compound  space group  system  theory  remark  result
Pd6Au3In  P2_1/m  -  r2SCAN  -  heat of formation -0.24 eV/atom
Mg2GeSiN4  I-4  -  r2SCAN  -  heat of formation -1.02 eV/atom
YPdPtIn  P-6m2  -  r2SCAN  -  maximum ρλ over the transport axes 20.6 ×10⁻¹⁶ Ω m²
Rb2GeSb2  Ibam  on the lattice of Rb2SnSb2  PBEsol  -  incompressibility 11 GPa
BaNdZn3GaO7  P6_3mc  -  r2SCAN shifted to the HSE06 gap  -  static refractive index n(0) 1.88; high-frequency dielectric constant 3.52; optical constant n at 589 nm 1.91; static electronic birefringence 0.011; birefringence (λ = 589 nm) 0.011; Abbe coefficient 31
Mg5Rh2Zn5  C2/m  -  r2SCAN  -  abs. cross section per particle volume (small sphere in water, 400–700 nm) 17 μm²/μm³; abs. cross section per particle volume (small sphere in water, 700–1350 nm) 5.7 μm²/μm³
CsKAgBr3  P2_1/m  -  r2SCAN+rVV10  -  calculated smallest direct band-gap energy Eg,dir 3.03 eV
In2Ta3S6  P321  -  r2SCAN  -  crystallographic density Dx 6.48 g/cm³; energy of cohesion 5.29 eV/atom; N(EF) 0.236 per eV per atom
Mg6In2N  Fm-3m  -  HSE06  -  calculated band gap 0.00 eV
In4Al4As5Sb3  Cm  -  r2SCAN  -  heat of formation -0.37 eV/atom
Cs5Nb2S4Cl9  Immm  missing S atom (v_{S}), in the growth that favours it most  r2SCAN+rVV10 with HSE06 band edges  -  formation energy (charge 0, Fermi level at VBM) 0.19 eV; formation energy (charge -1, Fermi level at VBM) 2.38 eV
CsTlZn2Cl6  C2/c  -  r2SCAN+rVV10  -  average volume of cesium atoms by Bader partitioning 39.5 Å3; average volume of thallium atoms by Bader partitioning 31.8 Å3; average volume of zinc atoms by Bader partitioning 12.8 Å3; average volume of chlorine atoms by Bader partitioning 34.5 Å3
CrRh3O6  R3  -  r2SCAN  the magnetic order is undecided  net spin moment 0.30 μB/atom
aluminum hafnium oxynitride glass (Hf/(Al+Hf) = 0.44, N/(N+O) = 0.26)  -  -  r2SCAN+rVV10  a learned potential made the glass  dens. 6.572 g/cm³; tensile modulus 159.629 GPa; ⟨CN_cation⟩ 5.071; mean nearest-neighbour bond distance 1.982 Å; formation energy E_f -2.893 eV/atom
K2UPuO6  Fm-3m  -  HSE06  -  calculated band gap 2.88 eV
AgGaAl2  R-3m  -  r2SCAN  -  heat of formation 0.02 eV/atom
WMoSe2Te2  P-3m1  vanadium dopant on a W site, 1 in 6  r2SCAN  doubtful  net spin magnetization integrated over the cell 0.269 μ_B; largest local spin magnetic moment μ_spin 0.299 μ_B
AcS  Fm-3m  -  r2SCAN+rVV10  -  daylight transmittance of a 10 nm film 83 %; mean imaginary part of the interband dielectric function from 800 to 2500 nm 2.8
Sr4La12Ni16Sn29Sb3  Cmm2  -  r2SCAN  -  volume per atom 23.8 A^3/atom
Bi3InSn2Se8  C2/m  Li dopant on a Sn site (Li_{Sn}), in the growth that favours it most  r2SCAN+rVV10 with HSE06 band edges  -  formation energy (charge +1, Fermi level at VBM) 0.94 eV; formation energy (charge -1, Fermi level at VBM) 1.28 eV
Ba3AgGa  C2/m  -  r2SCAN  -  g(EF) 0.80 per eV per atom
TbCu4Ag(100) surface  F-43m  a half layer of Cu termination above Ag and, on the other side, a half layer of Cu termination above Tb  r2SCAN  -  average surface energy 1.53 J/m²; mean tensile surface stress τ (in-plane average) 1.2 N/m
RhPdO2 delafossite  -  -2% uniaxial strain along [11-20]  PET-OMat-S (machine-learned potential)  -  frequency of the lowest Γ-point optical mode (negative values denote imaginary frequencies) 132.2 cm^-1
thorium oxyselenide  P4/nmm  -  r2SCAN0  -  heat of formation -3.37 eV/atom
Sc2RuPt3Si4  P-4m2  -  r2SCAN  -  incompressibility 182 GPa
cadmium oxide  Fm-3m  -  LDA  -  density of electronic states g(E) within roughly 0.4 eV on either side of the Fermi level 0.303 states/eV per atom
MgScTi2CN3  R3m  -  r2SCAN  -  heat of formation -1.48 eV/atom
PuP2S6  P4_2/m  -  r2SCAN+rVV10  -  net spin moment 0.00 μB/atom
Ba3MgGe2  Ibam  -  r2SCAN  -  rms atomic displacement of barium per Cartesian direction at 298 K 0.133 Å; rms atomic displacement of magnesium per Cartesian direction at 298 K 0.125 Å; rms atomic displacement of germanium per Cartesian direction at 298 K 0.121 Å
TiGeSb  P4/nmm  -  r2SCAN  -  imaginary part of the interband dielectric function at 3 eV 28; imaginary part of the interband dielectric function at 5 eV 13
Ba2RuO5  P4/mmm  -  r2SCAN  -  incompressibility 76 GPa
potassium monophosphide  P2_12_12_1  -  r2SCAN+rVV10 and r2SCAN  -  mean longitudinal optical phonon energy 19 meV